We ran r²SCAN+rVV10 on triclinic BaBi3Sb (space group P-1, No. 2) and found that its quadrupole coupling size (Sb) is 507 MHz and its highest NQR line (Sb) is 149 MHz. We ran DFT-r2SCAN on orthorhombic AlAu6Ba2Si (space group Immm, No. 71) and found that its quadrupole coupling size (Al) is 6.09 MHz, its highest NQR line (Al) is 1.80 MHz and its field gradient Vzz (Si) is -1.53 ×10²¹ V/m². We ran r²SCAN+rVV10 on MoSe4I (space group P-1) and found that its quadrupole coupling size (I) is 690 MHz and its highest NQR line (I) is 201 MHz. When orthorhombic Ca2GaSr (space group Cmcm, No. 63) is calculated with DFT-r2SCAN, the quadrupole coupling size (Ga) is 20.4 MHz and the highest NQR line (Ga) is 11.4 MHz. We ran DFT-r2SCAN on orthorhombic NiPTa (space group Pnma, No. 62) and found that its quadrupole coupling size (Ni) is 6.51 MHz, its highest NQR line (Ni) is 3.36 MHz, its field gradient Vzz (P) is 2.75 ×10²¹ V/m² and its field gradient's asymmetry (P) is 0.02. When tetragonal Ag2CaInS4 (space group I-42m, No. 121) is calculated with DFT-r2SCAN, the quadrupole coupling size (S) is 17.4 MHz and the highest NQR line (S) is 8.82 MHz. We ran DFT-r2SCAN on trigonal K2O8P2Zr (space group P-3, No. 147) and found that its quadrupole coupling size (Zr) is 1.20 MHz, its highest NQR line (Zr) is 0.361 MHz, its field gradient Vzz (P) is -2.81 ×10²¹ V/m² and its field gradient's asymmetry (P) is 0.00. When trigonal BiO6RuSb (space group P-31c, No. 163) is calculated with DFT-r2SCAN, the quadrupole coupling size (Ru) is 202 MHz, the highest NQR line (Ru) is 60.7 MHz, the field gradient Vzz (Sb) is 5.62 ×10²¹ V/m², the field gradient's asymmetry (Sb) is 0.00, the quadrupole coupling size (Sb) is 73.8 MHz and the highest NQR line (Sb) is 22.1 MHz. We ran DFT-r2SCAN on Na2Al2O(BO3)2 (space group P-31c) and found that its quadrupole coupling size (B) is 2.62 MHz and its highest NQR line (B) is 1.31 MHz. We ran r²SCAN+rVV10 on C14H18Cl4MoN2 (space group C2/m) and found that its quadrupole coupling size (Mo) is 8.79 MHz, its highest NQR line (Mo) is 2.64 MHz, its field gradient Vzz (Cl) is 9.72 ×10²¹ V/m², its field gradient's asymmetry (Cl) is 0.45, its quadrupole coupling size (Cl) is 19.2 MHz and its highest NQR line (Cl) is 9.91 MHz. When hexagonal As2GaHf6 (space group P-62m, No. 189) is calculated with DFT-r2SCAN, the quadrupole coupling size (As) is 11.7 MHz and the highest NQR line (As) is 5.86 MHz. When KBrF6 (space group R-3m) is calculated with DFT-r2SCAN, the quadrupole coupling size (Br) is 10.7 MHz, the highest NQR line (Br) is 5.37 MHz, the field gradient Vzz (F) is 20.1 ×10²¹ V/m² and the field gradient's asymmetry (F) is 0.08. When monoclinic Fe2I8KNa (space group C2/m, No. 12) is calculated with r²SCAN+U+rVV10, the quadrupole coupling size (Na) is 0.333 MHz, the highest NQR line (Na) is 0.188 MHz, the field gradient Vzz (Fe) is -1.72 ×10²¹ V/m² and the field gradient's asymmetry (Fe) is 0.02. When monoclinic As2GaIn2Ni7 (space group C2/m, No. 12) is calculated with DFT-r2SCAN, the quadrupole coupling size (Ga) is 4.55 MHz, the highest NQR line (Ga) is 2.28 MHz, the field gradient Vzz (As) is -6.25 ×10²¹ V/m², the field gradient's asymmetry (As) is 0.02, the quadrupole coupling size (As) is 47.0 MHz and the highest NQR line (As) is 23.5 MHz. When rhombohedral Al2Br8GaK (space group R-3, No. 148) is calculated with r²SCAN+rVV10, the quadrupole coupling size (Ga) is 0.530 MHz, the highest NQR line (Ga) is 0.265 MHz, the field gradient Vzz (Al) is -0.27 ×10²¹ V/m², the field gradient's asymmetry (Al) is 0.00, the quadrupole coupling size (Al) is 0.948 MHz and the highest NQR line (Al) is 0.284 MHz. We ran r²SCAN+U+rVV10 on orthorhombic Br6Cs2GaTi (space group Immm, No. 71) and found that its quadrupole coupling size (Ga) is 1.36 MHz, its highest NQR line (Ga) is 0.680 MHz, its field gradient Vzz (Ti) is 8.48 ×10²¹ V/m², its field gradient's asymmetry (Ti) is 0.08, its quadrupole coupling size (Ti) is 50.6 MHz and its highest NQR line (Ti) is 10.8 MHz.